Crystal & Space group & Theory & Result \\
\hline
Sc5GeS5 & C2/m & r2SCAN+SOC & cell volume 436.8 Å³; number of formula units Z 2 \\
CsLuSe2 & P63/mmc & r²SCAN & cell volume 250.5 Å³; number of formula units Z 2 \\
Nb6V7 & R-3m & r²SCAN & cell volume (hexagonal axes) 613.2 Å³; number of atoms in the cell 39 \\
Ti3TaNbRu5 & Pm & MACE-MPA-0 (machine-learned potential) & cell volume 150.9 Å³; number of formula units Z 1; volume per atom 15.09 Å³ \\
NaZn2AlSe4 & Aem2 & GGA-PBEsol & cell volume 779.3 Å³; number of atoms in the cell 32 \\
Tl2GeTe3O12 & R-3m & r²SCAN & cell volume (hexagonal axes, Z = 3) 750.1 Å³ \\
TiMo3Si2C6 & P3m1 & MACE-MPA-0 (machine-learned potential) & cell volume 144.2 Å³; number of atoms in the cell 12 \\
Mn2Zn3Sb4 & P3m1 & r2SCAN+rVV10 & cell volume 196.5 Å³; number of formula units Z 1 \\
ordered Hf0.5Ti0.5O2 & P-4m2 & GGA-PBE & cell volume 64.34 Å³; number of atoms in the cell 6 \\
LaYTa2O8 & C2 & r²SCAN & cell volume 313.0 Å³; number of formula units Z 2 \\
SrZn2Ga2 & P4/nmm & PW91 & cell volume 209.0 Å³; number of formula units Z 2 \\
CsInMn2F10 & Pmma & PBE+U & cell volume (Z = 2) 409.6 Å³ \\